Compound; Theory; Remark; Calculated gap with tail states [eV]
glassy Si-Al-La-O (cation ratio Si:Al:La = 44:32:24); r2SCAN; a learned potential made the glass; 4.38
glassy Si₁₇.₂Y₁₂.₁Sc₉.₈O₄₈.₁N₁₂.₈; r2SCAN; a learned potential made the glass; 3.507
glassy Si-Sc-O (cation ratio Si:Sc = 71:29); HSE06; a learned potential made the glass; 5.824
amorphous Si56Al44 oxide; HSE06; a learned potential made the glass; 5.827